First-principles data

Task: estimate the DFT-LDA result for InAl3AsSb3 [R3m, No. 160].
Answer: hole mass (harmonic mean over directions) 0.169 m_e, shear modulus (Hill average) 31.00 GPa, Young's modulus (Hill average) 78.75 GPa, elastic constant C11 103.9 GPa and elastic constant C12 36.27 GPa

Task: estimate the r²SCAN+rVV10 result for Cu2Te [C2/m, No. 12].
Answer: nearest neighbours (Cu–Cu) 2.48 Å and nearest neighbours (Cu–Te) 2.58 Å

Q: What does r²SCAN+rVV10 shifted to the HSE06 gap give for KNaGa2I4 [P2/m, No. 10]?
A: The refractive index at 589 nm (nearly perpendicular to the bc plane) is 2.27, the refractive index at 589 nm (along b) is 2.30 and the refractive index at 589 nm (at 3° from c) is 2.30.

Task: estimate the N12 result for SbGaS3 [R3m, No. 160] (remark: doubtful: it includes the strain energy of another functional's geometry).
Answer: energy of formation -0.31 eV per atom

Q: What does r2SCAN meta-GGA give for Nb8V2W [C2/m]?
A: The nearest neighbours (Nb–Nb) is 2.76 Å, the nearest neighbours (V–V) is 2.76 Å and the nearest neighbours (Nb–W) is 2.78 Å.

Task: estimate the r2SCAN meta-GGA result for Ta3SBr7 [Cm].
Answer: powder d 28.6 pm/V, largest d with pump and harmonic polarised alike 66.8 pm/V and Miller ratio 0.234 pm/V

Task: estimate the r2SCAN meta-GGA result for SrAg2F8 [I422, No. 97].
Answer: energy above hull 0.0 meV/atom, cohesive energy 3.37 eV/atom and density 4.31 g/cm³

Q: What does r²SCAN+rVV10 with HSE06 band edges give for P4/nmm LaSF(001) on F-43m GaSb(100)?
A: The valence offset (film less substrate) is -2.38 eV and the conduction offset (film less substrate) is -0.64 eV.

Q: What does r²SCAN+rVV10 give for C2H2BF3IN [P21/c]?
A: The mean Bader charge (C) is 0.50 e, the mean Bader charge (H) is 0.19 e, the mean Bader charge (B) is 2.50 e, the mean Bader charge (N) is -1.53 e, the mean Bader charge (I) is 0.22 e and the mean Bader charge (F) is -0.86 e.

Q: What does r²SCAN+rVV10 give for C10H12N4OS [P-1, No. 2]?
A: The mean Bader basin volume (C) is 9.3 Å³, the mean Bader basin volume (H) is 5.5 Å³, the mean Bader basin volume (O) is 13.7 Å³, the mean Bader basin volume (N) is 13.0 Å³ and the mean Bader basin volume (S) is 29.7 Å³.

Q: What does vdW-DF-cx give for a neutral Ni-on-Ga antisite in MgRuNiGa [F-43m, No. 216] (vs. pure elements, 32 atoms/cell) (remark: doubtful: it includes the strain energy of another functional's geometry)?
A: The defect formation energy is 1.76 eV.

Q: What does r2SCAN meta-GGA give for Cs3Na2CuF9 [P-3m1, No. 164]?
A: The nearest neighbours (Cu–F) is 1.89 Å, the nearest neighbours (Na–F) is 2.28 Å and the nearest neighbours (Cs–F) is 3.06 Å.

Q: What does HSE06 hybrid DFT give for ZnMn4O5 [I-4]?
A: The net moment is 0.00 μB per atom.

Q: What does r2SCAN meta-GGA give for Pr11Ni4In9 [Cmmm]?
A: The net moment without 4f moments is 0.00 μB per formula unit.

Task: estimate the r2SCAN meta-GGA result for Bi(SeO3)Cl [P212121, No. 19] (T/K = 300).
Answer: median free path (heat carriers) 17 nm, median speed (heat carriers) 1.5 km/s and median lifetime (heat carriers) 10 ps

Task: estimate the PET-OMat-S (machine-learned potential) result for NaLiCa2Br6 [R3, No. 146].
Answer: elastic constant C44 10.93 GPa, Poisson's ratio (Hill average) 0.306, longitudinal speed of sound in a polycrystal 3.210 km/s, transverse speed of sound in a polycrystal 1.697 km/s and elastic Debye temperature 180.9 K